crystal & space group & theory & remark & result & experiment \\
\hline
hexagonal CmF3 & P63/mmc, No. 194 & r2SCAN & - & E_hull 34 meV atom⁻¹; cohesive energy 5.84 eV per atom; mass per unit volume 9.80 g/cm³; M_tot 7 μB per formula unit; ΔE_f with SOC -4.205 eV per atom & - \\
orthorhombic ordered Rb0.75Na0.25Br & Cmmm, No. 65 & r2SCAN+rVV10 & - & E_hull 37 meV atom⁻¹; cohesive energy 3.10 eV per atom; mass per unit volume 3.40 g/cm³ & - \\
tetragonal CdIn2CrCl6 & I4/m, No. 87 & r2SCAN+U+rVV10 & - & E_hull 27 meV atom⁻¹; mass per unit volume 3.97 g/cm³ & - \\
rhombohedral YSbO3 & R3m, No. 160 & r2SCAN & - & E_hull 120 meV atom⁻¹; cohesive energy 5.63 eV per atom; mass per unit volume 4.84 g/cm³; ΔE_f with SOC -2.590 eV per atom & - \\
cubic Cs2AgYBr6 & Fm-3m, No. 225 & r2SCAN+rVV10 & - & E_hull 0.0 meV atom⁻¹; cohesive energy 3.62 eV per atom; mass per unit volume 4.51 g/cm³ & - \\
monoclinic ZnCr2(SeO3)4 & Pc, No. 7 & r2SCAN+U & - & E_hull 0.0 meV atom⁻¹; mass per unit volume 4.36 g/cm³ & - \\
hexagonal rubidium telluride & P63/mmc, No. 194 & r2SCAN+rVV10 & - & E_hull 10 meV atom⁻¹; cohesive energy 2.58 eV per atom; mass per unit volume 4.00 g/cm³; ΔE_f with SOC -1.183 eV per atom & Rb2Te (phase not stated): density = 3.62 g/cm³ (pycnometric) \\
SrCa3(CO3)4 & R32 & r2SCAN & - & E_hull 19 meV atom⁻¹; cohesive energy 6.05 eV per atom; mass per unit volume 2.86 g/cm³ & - \\
monoclinic Ca2LaUO6 & Pc, No. 7 & r2SCAN+U & - & E_hull 13 meV atom⁻¹; mass per unit volume 6.15 g/cm³ & - \\
tetragonal Ba3In2O5F2 & I4/mmm, No. 139 & r2SCAN & - & E_hull 10 meV atom⁻¹; cohesive energy 5.03 eV per atom; mass per unit volume 6.29 g/cm³ & - \\
triclinic C12H12CdI2N6 & P-1, No. 2 & r2SCAN+rVV10 & - & E_hull 249 meV atom⁻¹; cohesive energy 4.68 eV per atom; mass per unit volume 2.58 g/cm³; ΔE_f with SOC -0.022 eV per atom & - \\
FeTh2S5 & C2/c & r2SCAN & - & E_hull 20 meV atom⁻¹; cohesive energy 5.77 eV per atom; mass per unit volume 6.53 g/cm³; ΔE_f with SOC -1.851 eV per atom & - \\
α-cesium tetraiodocadmate & - & r2SCAN+rVV10 & - & E_hull 0.0 meV atom⁻¹; cohesive energy 2.59 eV per atom; mass per unit volume 4.43 g/cm³; ΔE_f with SOC -1.339 eV per atom & - \\
hexagonal K3NdSi2O7 & P63/mcm, No. 193 & r2SCAN & 4f levels left out & E_hull 0.0 meV atom⁻¹; mass per unit volume 3.33 g/cm³ & - \\
trigonal La3Ga3Al2SnO14 & P321, No. 150 & r2SCAN & - & E_hull 17 meV atom⁻¹; cohesive energy 5.98 eV per atom; mass per unit volume 5.62 g/cm³; ΔE_f with SOC -2.908 eV per atom & - \\
monoclinic Cs2BaCd2O4 & C2/m, No. 12 & r2SCAN & - & E_hull 0.0 meV atom⁻¹; cohesive energy 3.48 eV per atom; mass per unit volume 5.64 g/cm³ & - \\